Calculated properties

## paraelectric SbSI, uniaxial strain ε = -1.2% along [010]
rev-vdW-DF2 results
remark: doubtful
hole mass (harmonic mean over directions): 0.562 m_e

## ScMgSi (I4/mmm)
r2SCAN results
density: 2.81 g/cm³
energy above competing phases: 61 meV/atom
cohesive energy: 4.00 eV/atom
states at Fermi level: 0.32 per eV per atom